Task: estimate the rSCAN result for MgHg3TeSe3 in Cm, #8.
Answer: calculated bandgap energy 0.26 eV

Task: estimate the r2SCAN+U result for GeV3O9 in P-1, #2.
Answer: calculated bandgap energy 0.94 eV

Q: What does HSE06 hybrid DFT give for TlAlVF6 in Imma?
A: The calculated bandgap energy is 2.65 eV.

Q: What does HSE06 hybrid DFT give for lithium gallium selenide in Pna2_1, #33 (structure relaxed at the r²SCAN level)?
A: The calculated bandgap energy is 3.21 eV.
In the lab, LiGaSe2 (Pna21) shows a band gap of 3.65 eV (single crystal, 298 K).

Q: What does HSE06 hybrid DFT give for a (100)-oriented surface of ordered Sr0.5Ca0.5Te2 in P4/nbm, #125 (13.7 Å thick film)?
A: The calculated bandgap energy is 1.45 eV.

Task: estimate the rSCAN result for ScTlS2O8 in P-3m1, #164.
Answer: calculated bandgap energy 4.79 eV

Task: estimate the HSE06 hybrid DFT result for Sr3Pb3Cu3O8Cl in Pm, #6.
Answer: calculated bandgap energy 0.08 eV

Q: What does revTPSS give for Rb2AgRuF6 in Fm-3m, #225?
A: The calculated bandgap energy is 0.00 eV.

Q: What does LDA (VWN) give for PbO in Pnma (at 1 GPa)?
A: The calculated bandgap energy is 1.60 eV.
Experimentally, PbO (phase not stated) at ambient pressure has a band gap of 2.8 eV.

Task: estimate the MGGAC result for BeHgZnS3 in Imm2, #44.
Answer: calculated bandgap energy 2.28 eV

Q: What does HSE06 hybrid DFT give for Au2CuAgIn4Te8 in Amm2 (+2% biaxial strain in the (001) plane)?
A: The calculated bandgap energy is 0.23 eV.

Q: What does DFT (PBEsol) give for Cs2K3NaH4Br2 in Amm2?
A: The calculated bandgap energy is 2.41 eV.